Simulation summary

We ran r2SCAN meta-GGA on Os on BP(001) and found that its γ$_{int}$ is 2.12 J/m2.
When Pt$_{2}$Si on Si(110), with segregated Y is calculated with r2SCAN meta-GGA, the γ$_{int}$ is -0.10 J/m2.
We ran r2SCAN meta-GGA on ScPd on CdS(0001) and found that its γ$_{int}$ is -1.08 J/m2.
We ran r2SCAN meta-GGA on Mo on Ge(100) and found that its γ$_{int}$ is 1.32 J/m2.
We ran r2SCAN meta-GGA on Hf3Si2 on CdTe(001) and found that its γ$_{int}$ is 0.673 J/m2.
When Zr$_{3}$Au on GaP(110) is calculated with r2SCAN meta-GGA, the γ$_{int}$ is -1.16 J/m2.
When the interface between silver and osmium is calculated with r2SCAN meta-GGA, the γ$_{int}$ is 1.757 J/m2 and the W$_{sep}$ is 2.369 J/m2.
When Pt$_{3}$Si on 6H-SiC(0001) is calculated with r2SCAN meta-GGA, the γ$_{int}$ is 0.35 J/m2.
We ran r2SCAN meta-GGA on WB$_{2}$ on ZnO(000$\bar{1}$) and found that its γ$_{int}$ is 2.04 J/m2.
When YIn$_{3}$ on AlGaN$_{2}$(000$\bar{1}$) is calculated with r2SCAN meta-GGA, the γ$_{int}$ is 1.04 J/m2.
We ran r2SCAN meta-GGA on Ti$_{2}$AlC on Ga$_{2}$AsSb(110) and found that its γ$_{int}$ is -0.168 J/m2.
When Zr$_{2}$Ga on Si(100) is calculated with r2SCAN meta-GGA, the γ$_{int}$ is -0.34 J/m2.
When Ca$_{5}$Au$_{3}$ on GaAs(100) is calculated with r2SCAN meta-GGA, the γ$_{int}$ is -1.11 J/m2.
We ran r2SCAN meta-GGA on YSi on ZnO(10$\bar{1}$0) and found that its γ$_{int}$ is -1.33 J/m2.
We ran r2SCAN meta-GGA on ScPd on AlN(0001) and found that its γ$_{int}$ is 1.68 J/m2.
When TiGe$_{2}$ on Ge(100) is calculated with r2SCAN meta-GGA, the γ$_{int}$ is 1.20 J/m2.